Calculated properties

crystal & symmetry & functional & result \\
\hline
RbLaCdCl$_{6}$ & P$\bar{3}$1c & r2SCAN+rVV10 & main component V$_{zz}$ of the EFG tensor at Rb -0.114 ×10²¹ V/m²; Rb quadrupolar asymmetry parameter η$_{Q}$ 0.00; abs(C$_{Q}$) for Rb 0.367 MHz; maximum rubidium nuclear quadrupole resonance (NQR) frequency 0.184 MHz; main component V$_{zz}$ of the EFG tensor at La 2.79 ×10²¹ V/m²; La quadrupolar asymmetry parameter η$_{Q}$ 0.00 \\
TmNiAl2 & Cmcm & r2SCAN meta-GGA & reflectance at a wavelength of 450 nm 54 %; reflectance at a wavelength of 550 nm 53 %; reflectance at a wavelength of 633 nm 57 %; reflectance at a wavelength of 650 nm 57 % \\
Sr$_{2}$YWO$_{6}$ & C2/m & r2SCAN+U & avg. spin mag. moment per W (own + induced) 1 Bohr magnetons \\
RbAgO2 & Cmcm & r2SCAN shifted to the HSE06 gap & zero-frequency electronic refractive index 1.96; electronic part of the relative permittivity (ε$_{el}$) 3.84; n(589 nm) 2.07; double refraction at long wavelengths 0.641; birefringence at 589 nm 0.782; Abbe's number 11 \\